Simulation summary

Compound, Symmetry, System, Theory, Remark, Average electron effective mass [m₀]
C16H16Cl2N4, P-1, -, r²SCAN+rVV10, -, 6.10
Cr₄Al₂Se₉, P-3c1, -, DFT (r2SCAN), -, 0.60
delafossite AgLuO₂, -, -, DFT (r2SCAN), -, 0.55
Sm₂B₄O₉, P-1, -, DFT (r2SCAN), -, 5.70
LiBrO₄·H₂O, C2/c, -, DFT (r2SCAN), -, 0.90
thallium indium disulfide, R-3m, -, DFT (r2SCAN), -, 0.27
MgAl2GeO6, R3, on the lattice of MgAl2SnO6, DFT (PBEsol), -, 0.35
C₁₃H₉Cu₂N₃O₄, Pc, -, r²SCAN+rVV10, -, 2.50
Pb₃P₄O₁₃, P-1, -, DFT (r2SCAN), -, 0.90
scheelite-type cesium pertechnetate, -, -, DFT (r2SCAN), -, 4.80
C₁₀H₁₈Cl₂N₂O₄Zn, C2/c, -, r²SCAN+rVV10, -, 1.90
MgLiNa₂H₅, Cmc2₁, -, DFT (r2SCAN), -, 0.88
CaRb₆I₈, R-3, -, r²SCAN+rVV10, -, 0.37
CuGdCaS₃, Cmcm, -, DFT (r2SCAN), -, 0.80
PtCuNaO₄, Imma, -, DFT (r2SCAN), -, 7.80
Al₂Ge₂O₇, C2/m, external pressure of 9 GPa, DFT (PBEsol), -, 0.36
HgCd₂SeTe₂, Cm, -, MN15-L, -, 0.05
PdCu₂F₈, P2₁/c, -, DFT (r2SCAN), -, 17.00
AuCuBa₄As₂, P4/mmm, 1/1 superlattice, mTASK, doubtful, 0.20
AlCd₃ScO₆, R3m, -, DFT (LDA), -, 0.24
RhZnKF₆, Imma, -, DFT (r2SCAN), -, 3.00
Na6AuF12, P-1, -, DFT (r2SCAN), -, 19.00
AlBS₃, Cmc2₁, -, r²SCAN+rVV10, -, 0.48
OsKCsO₄, I-4, -, DFT (PBEsol), -, 3.31
OsLiAs₂O₆, R3, -, DFT (r2SCAN), -, 1.87
C₁₄H₈N₂S₂, P2₁/c, -, r²SCAN+rVV10, -, 3.00
Li₂C₂N₈·2H₂O, P-1, -, r²SCAN+rVV10, -, 6.60
Si₂CN₄, Aea2, -, hybrid DFT (HSE06), -, 0.93
AgCuSbO₃, Pc, external pressure of 5 GPa, r²SCAN+D3(BJ), -, 1.78
Hg₃GeO₄, P1, -, r²SCAN+rVV10, -, 0.62
Zn₇S₃Se₄, Imm2, "(001) biaxial strain, ε = -1%", DFT (PBEsol), -, 0.12
RhAgLi₂Br₆, R3, -, DFT (r2SCAN), -, 1.60